Computed values

When silicon substituting for gallium (SiGa) in Sr2ScGaS5 in Cmc2_1 is calculated with r2SCAN with HSE06 band edges, the emission width at 300 K (hole capture at charge 0) is 0.36 eV.
When a magnesium vacancy (VMg) in MgCdTe2 in Pmn2_1 is calculated with r2SCAN+rVV10 with HSE06 band edges (remark: further charges may be stable), the emission width at 300 K (electron capture at charge -1) is 0.33 eV.